At the DFT-r2SCAN level, recoil-free γ-ray resonance absorption by gadolinium-155 in Gd2 O7 Si2 [P21/c] shows a mean isomer shift against a source in SmPd3 of 0.59 mm/s.